Computed values

NbPtSi2 in P4/nmm, no. 129; HSE06; volume of the conventional unit cell: 120.8 Å³; number of atoms in the cell: 8
Ti6Ta3Au4C6 in R-3m, no. 166; r2SCAN; unit cell volume (hexagonal axes): 754.7 Å³; number of atoms in the cell: 57
Bi4PO4Cl in C2/m, no. 12; MACE-MPA-0 (machine-learned potential); cell volume V: 404.7 Å³; number of atoms in the cell: 20
B1 strontium selenide; r²SCAN+rVV10; conventional cell volume: 243.3 Å³; number of atoms in the cell: 8
InGaAs2 in P3m1, no. 156; r2SCAN; unit-cell volume: 102.4 Å³; number of formula units Z: 1
In3AlN4 in Pm; GFN1-xTB (tight binding); unit cell volume (8 atoms): 128.4 Å³
ordered CuIn0.2Al0.8 in P4/mmm, no. 123; r²SCAN+SOC; unit cell volume (10 atoms): 138.1 Å³
ordered Zn1.5Cd1.5BPO7 in P1, no. 1; r2SCAN; unit cell volume: 289.1 Å³; number of atoms in the cell: 24
CaBeZnGe2 in P4/nmm, no. 129; PET-MAD-S 1.6 (machine-learned potential); volume of the unit cell (Z = 2): 173.3 Å³; volume per atom: 17.33 Å³
GaAlN2 in Pmn2_1, no. 31; PBE; volume of the unit cell: 89.49 Å³; number of formula units Z: 2; volume per atom: 11.19 Å³
ordered Ba0.5Sr0.5O in P6_3/mmc, no. 194; r2SCAN; cell volume: 150.3 Å³; number of atoms in the cell: 8; volume per atom: 18.79 Å³
Cd8S6TeSe in Pm; Stillinger-Weber (force field); unit cell volume (16 atoms): 419.3 Å³
MgAg2SiS4 in I-42m, no. 121; optB88-vdW; cell volume V (16 atoms): 355.3 Å³; volume per atom: 22.21 Å³
stishovite (silica); PBEsol; cell volume V: 47.17 Å³; number of atoms in the cell: 6; volume per atom: 7.862 Å³
WMo2 in C2/m, no. 12; r2SCAN; unit cell volume (Z = 4): 188.7 Å³
tetragonal potassium superoxide; revPBE+D3; unit-cell volume (6 atoms): 106.6 Å³
NaCl-type calcium telluride; MACE-MPA-0+D3(BJ) (machine-learned potential); volume of the unit cell (8 atoms): 248.9 Å³; volume per atom: 31.11 Å³
Ge7Sb2Se10 in R-3m, no. 166; r²SCAN+rVV10; unit cell volume (hexagonal axes): 2801 Å³; number of atoms in the cell: 114
tungsten dinitride in Fd-3m, no. 227; r2SCAN; cell volume (Z = 8): 618.5 Å³
MnCo2Ni in Pmm2, no. 25; PBE; unit cell volume (Z = 1): 44.33 Å³
CdBeHg2Te4 in I-42m; vdW-DF2; volume of the conventional unit cell: 569.5 Å³; number of atoms in the cell: 16
LaNiAl in P-62m, no. 189; r2SCAN; cell volume (9 atoms): 180.6 Å³
Mg4CoCu3 in P4/mmm; SevenNet-0 (machine-learned potential); unit cell volume (Z = 1): 121.3 Å³; volume per atom: 15.16 Å³
RuNiSi4 in C2/m, no. 12; PBE; cell volume: 336.6 Å³; number of atoms in the cell: 24; volume per atom: 14.03 Å³